DFT results

formula & space group & theory & result \\
\hline
Co1 Ga5 Rh4 & #123 & DFT (r2SCAN) & interband ε2 at 3 eV 12; interband ε2 at 5 eV 5.5 \\
Ga4 Zn1 & #123 & DFT (r2SCAN) & interband ε2 at 0.5 eV 94; interband ε2 at 0.75 eV 72; interband ε2 at 1 eV 68; interband ε2 at 1.25 eV 55; interband ε2 at 1.5 eV 39; interband ε2 at 2 eV 27 \\
Al4 Sc3 Ti1 & #123 & DFT (r2SCAN) & interband ε2 at 3 eV 14; interband ε2 at 5 eV 5.5 \\
Ba2 In4 Ni1 Rh1 & #38 & DFT (r2SCAN) & interband ε2 at 0.5 eV 60; interband ε2 at 0.75 eV 38; interband ε2 at 1 eV 36; interband ε2 at 1.25 eV 22; interband ε2 at 1.5 eV 17; interband ε2 at 2 eV 12 \\
Au1 In3 Ir2 Y3 & #189 & DFT (r2SCAN) & interband ε2 at 3 eV 14; interband ε2 at 5 eV 6.8 \\
Cu3 Ge1 & #44 & DFT (r2SCAN) & interband ε2 at 3 eV 9.3; interband ε2 at 5 eV 8.7 \\
Ag2 La4 N1 & #139 & DFT (r2SCAN) & interband ε2 at 3 eV 6.5; interband ε2 at 5 eV 6.1 \\
Ta6NbRu2 & C2/m & DFT (r2SCAN) & interband ε2 at 3 eV 18; interband ε2 at 5 eV 14 \\
YRhGe & Cmcm & DFT (r2SCAN) & interband ε2 at 3 eV 11; interband ε2 at 5 eV 8.3 \\
Ca2Au3ZnGe4 & P-4m2 & DFT (r2SCAN) & interband ε2 at 0.5 eV 58; interband ε2 at 0.75 eV 41; interband ε2 at 1 eV 24; interband ε2 at 1.25 eV 23; interband ε2 at 1.5 eV 11; interband ε2 at 2 eV 13 \\
Ag2 La1 & #63 & DFT (r2SCAN) & interband ε2 at 3 eV 7.3; interband ε2 at 5 eV 6.4 \\
MnIrZn2 & Fm-3m & DFT (r2SCAN) & interband ε2 at 0.5 eV 36; interband ε2 at 0.75 eV 25; interband ε2 at 1 eV 28; interband ε2 at 1.25 eV 31; interband ε2 at 1.5 eV 28; interband ε2 at 2 eV 21 \\